La8In2Ga (Immm) by r2SCAN meta-GGA → energy above hull 59 meV/atom, cohesive energy 3.91 eV/atom, states at Fermi level 1.09 per eV per atom, unenhanced Sommerfeld coefficient 28.3 mJ/(mol K²), density 6.51 g/cm³
CaNdAl3O7 (Cmm2) by first-order quasi-harmonic phonons in HSE06 (with r2SCAN's k-mesh correction) → mean linear thermal expansion at 300 K by HSE06 8.0 10⁻⁶/K, mean linear thermal expansion from 300 to 1000 K by HSE06 9.4 10⁻⁶/K, mean Grüneisen parameter at 300 K by HSE06 1.21, thermal pressure coefficient at 300 K by HSE06 2.75 MPa/K, Reuss bulk modulus at 300 K by HSE06 112.9 GPa, heat capacity at constant pressure at 300 K by HSE06 214 J/(mol K)
RuIr (P4/mmm) by DFT-LDA → entropy at 298.15 K 63.58 J/(mol K)
BiScSe3 (Pnma) by r2SCAN+rVV10, harmonic → ratio of the lowest phonon gap's upper edge to its lower (1 if there is no gap) by r2SCAN 1, zero-point energy by r2SCAN 25.5 meV per atom, vibrational entropy at 298 K by r2SCAN 198.0 J/(mol K)
MgTi2Co3 (P4/mmm) by r2SCAN meta-GGA → energy above hull 20 meV/atom, cohesive energy 4.47 eV/atom, states at Fermi level 0.42 per eV per atom, unenhanced Sommerfeld coefficient 5.88 mJ/(mol K²), density 6.10 g/cm³
La8PdAg2 (C2/m) by r2SCAN meta-GGA → energy above hull 25 meV/atom, cohesive energy 3.99 eV/atom, states at Fermi level 0.84 per eV per atom, unenhanced Sommerfeld coefficient 21.9 mJ/(mol K²), density 6.92 g/cm³
Pd2PtAl (P4/mmm) by PET-OMAD-S (machine-learned potential) → lowest optical phonon at the zone centre (negative if imaginary) 100.2 cm⁻¹, mean linear thermal expansion coefficient at 300 K 10.36 10⁻⁶/K, mean Grüneisen parameter at 300 K 2.241, heat capacity at constant pressure at 300 K 95.08 J/(mol K), entropy at 298.15 K 134.20 J/(mol K)
Y4NiGe8 (Pmm2) by r2SCAN meta-GGA → energy above hull 16 meV/atom, cohesive energy 4.71 eV/atom, states at Fermi level 0.31 per eV per atom, unenhanced Sommerfeld coefficient 9.4 mJ/(mol K²), density 6.28 g/cm³
NbCo (Cmcm) by r2SCAN meta-GGA → energy above hull 69 meV/atom, cohesive energy 5.64 eV/atom, states at Fermi level 0.41 per eV per atom, unenhanced Sommerfeld coefficient 1.94 mJ/(mol K²), density 8.78 g/cm³
Ta2Nb3C4 (C2/m) by r2SCAN meta-GGA → energy above hull 33 meV/atom, cohesive energy 7.97 eV/atom, states at Fermi level 0.28 per eV per atom, unenhanced Sommerfeld coefficient 5.85 mJ/(mol K²), density 10.37 g/cm³, formation energy with spin-orbit coupling -0.672 eV/atom
BaAu2GeSe4 (C2221) by a learned potential, harmonic, on a structure that the potential relaxed and DFT didn't → ratio of the lowest phonon gap's upper edge to its lower (1 if there is no gap) by a learned potential 1.23, zero-point energy by a learned potential 24.3 meV per atom, vibrational entropy at 298 K by a learned potential 342.4 J/(mol K)
CoNiPd2As2 (Ibam) by r2SCAN meta-GGA → energy above hull 20 meV/atom, cohesive energy 4.18 eV/atom, states at Fermi level 0.41 per eV per atom, unenhanced Sommerfeld coefficient 5.76 mJ/(mol K²), density 9.57 g/cm³
hcp Co (P63/mmc), -1% uniaxial deformation along [1-100] by PBEsol+DMFT → electronic heat capacity coefficient γ 12.58 mJ/(mol K²) [observed: unstrained Co (P63/mmc): Sommerfeld coefficient 4.73 mJ/(mol K²) (low-temperature specific heat)]
NbS (P-6m2), -0.75% uniaxial deformation along [1-100] by PBEsol+DMFT → electronic heat capacity coefficient γ 3.644 mJ/(mol K²)
YNb2Ge2 (Fmmm) by PBEsol+DMFT → electronic heat capacity coefficient γ 3.960 mJ/(mol K²)
EuSb2F12 (C2) by r2SCAN+rVV10 → energy above hull 51 meV/atom, cohesive energy 4.09 eV/atom, states at Fermi level 0.18 per eV per atom, unenhanced Sommerfeld coefficient 6.5 mJ/(mol K²), density 4.66 g/cm³, formation energy with spin-orbit coupling -2.841 eV/atom
Fe2NiPt4Cu (P4mm) by r2SCAN meta-GGA → energy above hull 64 meV/atom, cohesive energy 5.33 eV/atom, states at Fermi level 0.64 per eV per atom, unenhanced Sommerfeld coefficient 12.16 mJ/(mol K²), density 15.47 g/cm³, formation energy with spin-orbit coupling -0.238 eV/atom
Ta5Mo(110) surface (P4/mmm), 4.6 Å thin film by PBEsol+DMFT → electronic heat capacity coefficient γ 21.558 mJ/(mol K²)
amorphous tin gallium germanium oxide (Sn0.57Ga0.23Ge0.2O1.885) by r2SCAN+rVV10 (remark: a learned potential made the glass) → vibrational entropy at 300 K 2.30 k_B per atom, zero-point energy 71.7 meV/atom
pure Pt3Sb2 by r2SCAN meta-GGA → volume change on forming from the elements -11.52 %, heat of formation -183.15 kJ/mol, energy above competing phases -17.50 kJ/mol, Young's modulus 73.800 GPa, bulk modulus 149.4 GPa, shear modulus 26.0 GPa
NiPt2Zn (P4/mmm) by r2SCAN meta-GGA → energy above hull 18 meV/atom, cohesive energy 4.74 eV/atom, states at Fermi level 0.54 per eV per atom, unenhanced Sommerfeld coefficient 5.08 mJ/(mol K²), density 15.66 g/cm³, formation energy with spin-orbit coupling -0.345 eV/atom
C40 TaSi2 (P6422) by r2SCAN meta-GGA → isochoric heat capacity (50 K) 8.4 J/(mol K), isochoric heat capacity (100 K) 29.7 J/(mol K), isochoric heat capacity (200 K) 55.5 J/(mol K), isochoric heat capacity (298 K) 64.8 J/(mol K), isochoric heat capacity (600 K) 72.0 J/(mol K), isochoric heat capacity (1000 K) 73.8 J/(mol K) [observed: heat capacity 15.624 cal/(mol K) (298 K)]
CaZrCo2 (P4/mmm) by PBEsol+DMFT → electronic heat capacity coefficient γ 13.352 mJ/(mol K²)
Sr2Ag5Zn2 (P4/mmm) by r2SCAN meta-GGA → energy above hull 100 meV/atom, cohesive energy 2.46 eV/atom, states at Fermi level 0.37 per eV per atom, unenhanced Sommerfeld coefficient 7.92 mJ/(mol K²), density 7.08 g/cm³
HfZr2Pd4Sb4 (I-42m) by r2SCAN meta-GGA → vibrational entropy (50 K) 42 J/(mol K), vibrational entropy (100 K) 141 J/(mol K), vibrational entropy (200 K) 297 J/(mol K), vibrational entropy (298 K) 399 J/(mol K), vibrational entropy (600 K) 586 J/(mol K), vibrational entropy (1000 K) 726 J/(mol K)
V2HfWS8 (Pmm2), on the lattice of V2TiWS8 by PBEsol+DMFT → electronic heat capacity coefficient γ 33.36 mJ/(mol K²)
Ti3Pt (Pm-3n) by PBEsol+DMFT → electronic heat capacity coefficient γ 16.272 mJ/(mol K²)
RuCo3(11-20) surface (P-6m2), 5.1 Å thin film by PBEsol+DMFT → electronic heat capacity coefficient γ 109.32 mJ/(mol K²)
Ti4VCo5 (P4/mmm) by r2SCAN meta-GGA → energy above hull 3 meV/atom, cohesive energy 5.06 eV/atom, states at Fermi level 0.51 per eV per atom, unenhanced Sommerfeld coefficient 12.0 mJ/(mol K²), density 6.82 g/cm³
Gd2Ni12P7 (P-6) by r2SCAN meta-GGA → energy above hull 0.0 meV/atom, cohesive energy 4.96 eV/atom, states at Fermi level 0.47 per eV per atom, unenhanced Sommerfeld coefficient 23.3 mJ/(mol K²), density 7.95 g/cm³
CoPt6Zn5 (Immm) by r2SCAN meta-GGA → energy above hull 15 meV/atom, cohesive energy 4.38 eV/atom, states at Fermi level 0.29 per eV per atom, unenhanced Sommerfeld coefficient 8.2 mJ/(mol K²), density 15.3 g/cm³, formation energy with spin-orbit coupling -0.505 eV/atom
Zr2TiO6 (P42/mnm) by r2SCAN meta-GGA → vibrational entropy (50 K) 9.9 J/(mol K), vibrational entropy (100 K) 37.8 J/(mol K), vibrational entropy (200 K) 107.1 J/(mol K), vibrational entropy (298 K) 169.2 J/(mol K), vibrational entropy (600 K) 304.2 J/(mol K), vibrational entropy (1000 K) 414.0 J/(mol K)